Ra3Nb2S7 (I4/mmm) / r2SCAN+rVV10 / absorptive part of the interband relative permittivity at 3 eV: 9.6 / absorptive part of the interband relative permittivity at 5 eV: 4.3
LaHfIr2Zn (I-4m2) / r2SCAN / La-site Vzz: 10.0 ×10²¹ V/m² / lanthanum electric field gradient (EFG) asymmetry parameter: 0.00 / La quadrupolar coupling constant CQ (absolute value): 49.8 MHz / highest ν_NQR(La): 10.7 MHz / hafnium electric field gradient (EFG) asymmetry parameter: 0.00
orthorhombic Pt5NiSr3 (#74) / r2SCAN / magnetization M: 0.00 μB per atom
tetragonal InMg4Y5 (#123) / r2SCAN / compression modulus: 47 GPa
rhombohedral ZrScP2 (#166) / PBEsol / compression modulus: 125 GPa
orthorhombic Ni3Pt4Co3Fe6 (#65), chromium substituting for iron (Cr_Fe) (next to 2 Co, 4 Fe, 2 Ni and 4 Pt), 1 out of 12 / r2SCAN / unit-cell parameter a: 7.305 Å / lattice constant b: 7.405 Å / c lattice constant: 7.455 Å / doped-site bond distance d_avg, averaged over the 12 nearest neighbours: 2.675 Å / volumetric strain based on volume per atom: 0.494 %
4Hb-tantalum disulfide (#194), +1.5% isotropic strain within the (0001) plane / vdW-DF3-opt1 / density of states within about 0.4 eV of the Fermi energy: 0.546 states/eV per atom / elastic strain energy: 6.166 meV per atom / mean in-plane stress (negative in compression): 3.506 GPa
hexagonal Lu2TeSeH2 (#187), 1/1 superlattice / LDA / ΔHf: -1.33 eV per atom
monoclinic La6As5 (#12) / r2SCAN+rVV10 / number of electrons in occupied 5d states per La atom: 2.0 / number of electrons in occupied 4f states per La atom: 0.1 / centre of gravity of the occupied La 4f states with respect to the Fermi energy: -2.06 eV / number of electrons in occupied 4s states per As atom: 1.5 / centre of gravity of the occupied As 4s states with respect to the Fermi energy: -10.36 eV / number of electrons in occupied 4p states per As atom: 3.8
cubic Co3ZrB (#221) / r2SCAN / reflectance dip wavelength: 630 nm / reflectivity at the dip wavelength: 49 %
tetragonal Co2Hf2Mg (#127) / r2SCAN / avg. Bader charge (Mg): 1.47 e / avg. Bader charge (Hf): 1.17 e / avg. Bader charge (Co): -1.90 e
monoclinic Al3Ca2Si5 (#6) / r2SCAN / compression modulus: 65 GPa
Rh4Pt3Sn (C2/m) / r2SCAN / D(EF) with spin-orbit interaction: 1.26 per eV per atom
Mn3Co2 (C2/c), (001) surface, 11.7 Å film / PBEsol (remark: doubtful) / specific surface energy: 3.79 J m-2
monoclinic Ca3CmTi4O12 (#6) / r2SCAN+U / magnetic moment per Cm site: 6.39 μ_B
triclinic Sm3BO3S3 (#2) / r2SCAN / elastic stiffness constant C24: -13.4 GPa / elastic stiffness constant C25: 7.6 GPa / elastic stiffness constant C26: 4.5 GPa / elastic stiffness constant C34: -1.3 GPa / elastic stiffness constant C35: 5.3 GPa / elastic stiffness constant C36: -3.4 GPa
monoclinic TaLaSr2O6 (#14), hole transport / HSE06 with spin–orbit coupling (remark: The holes are so heavy that they may hop rather than move in bands, which the calculation assumes) / S (900 K, doping 1e+18 cm⁻³): 853 μV K⁻¹ / S (900 K, doping 1e+19 cm⁻³): 655 μV K⁻¹ / S (900 K, doping 1e+20 cm⁻³): 456 μV K⁻¹ / S (900 K, doping 1e+21 cm⁻³): 257 μV K⁻¹
AuRh2Se4 (Fd-3m) / r2SCAN / compression modulus: 103 GPa
cubic Li4Cl3Br (#221) / r2SCAN+D3(BJ) / theoretical bandgap energy: 7.03 eV
inverse spinel cobalt gallate (#74) / r2SCAN+U / B/G ratio: 2.35 / longitudinal acoustic velocity: 7.28 km s⁻¹ / shear wave velocity: 3.79 km s⁻¹ / vm: 4.24 km s⁻¹ / Debye characteristic temperature: 581 K / minimum lattice thermal conductivity: 1.8 W/(m·K)
cristobalite-type PNO (#24) / revM11 / theoretical bandgap energy: 12.19 eV
orthorhombic CeBaK2Br8 (#47) / r2SCAN with spin–orbit coupling / band gap Eg including spin-orbit coupling (r2SCAN): 0.28 eV
monoclinic V4MnMgO12 (#5) / r2SCAN+U / magnetic moment on the manganese atom: 4.10 μ_B
trigonal Bi2Ca2Sr (#164) / PBEsol (remark: doubtful) / static dielectric constant ε0: 15.5
Ta(110) on Sb2TeSe2(0001), lattice match 2 / r2SCAN+rVV10 / shortest film–substrate distance: 2.71 Å
orthorhombic AlLa3O6 (#36) / r2SCAN / hole eff. mass (c direction): 1.9 m₀ / b-axis hole effective mass: 4.9 m₀ / hole effective mass along the a axis: 5.2 m₀
orthorhombic NiTa (#63) / PET-OMat-S (machine-learned potential) / min. optical phonon freq. at Γ (imag. as negative): 95.93 cm⁻¹
rhombohedral In2MnZnO6 (#146) / r2SCAN+U / magnetization M: 0.30 μB per atom
tetragonal BiLaO2Te (#107) / r2SCAN shifted to the HSE06 gap / theoretical absorption edge offset above Eg: 0.40 eV / direct absorption onset at α = 10 μm⁻¹: 2.17 eV / linear absorption coefficient (direct transitions, 589 nm): 7.8 per μm / limiting efficiency of a 0.5-micrometre-thick solar cell based on the direct absorption spectrum: 19.5 %
orthorhombic ThCuLiSe3 (#63) / r2SCAN / electron mass parallel to the a-axis: 0.71 m₀ / electron effective mass along the b axis: 1.5 m₀ / electron effective mass along the c axis: 2.5 m₀
CaY3Al2 (Pmma) / r2SCAN / d ln M/d ln V: 1.12 / bulk modulus (K): 50.2 GPa
MoSi2(001) deposited on AgTaF6(001) / r2SCAN+rVV10 with HSE06 band edges (remark: this method failed a lab check: a barrier's change between two metals on one substrate) / ΦBn: 1.37 eV / ΦBp: 3.83 eV